## Ag2SiF6 in Fm-3m
HSE results
volume of the unit cell (Z = 4): 481.3 Å³

## TiSiC2 in P63mc, hexagonal
SCAN results
cell volume (Z = 2): 93.40 Å³
volume per atom: 11.67 Å³

## Bi2WO6 in C2/m
r²SCAN+rVV10 results
unit cell volume (Z = 4): 491.8 Å³

## wurtz-kesterite copper zinc tin sulphide
r²SCAN results
conventional cell volume (Z = 2): 317.3 Å³
volume per atom: 19.83 Å³